Computed values

## rhombohedral Mg2Fe3Sb (R-3m)
r²SCAN results
Drude plasma energy ħΩ_p: 2.60 eV
root-mean-square Fermi velocity: 2.41 ×10⁵ m/s
bulk resistivity × electron mean free path: 19.2 ×10⁻¹⁶ Ω m²
ω_p,min: 2.50 eV
maximum plasma frequency: 2.65 eV
ρλ along the most favorable axis: 18.6 ×10⁻¹⁶ Ω m²

## tetragonal In2SbBi (I-42d)
HSE results
theoretical band gap: 0.0 eV

## orthorhombic RuRh5Ga6 (Immm)
r²SCAN results
⟨q_Bader⟩(Ru): -0.61 e
⟨q_Bader⟩(Rh): -0.67 e
⟨q_Bader⟩(Ga): 0.66 e

## rocksalt LiBr
GGA-PBE results
formation energy: -1.5 eV per atom
measured: formation enthalpy -1.81 eV/atom (cubic)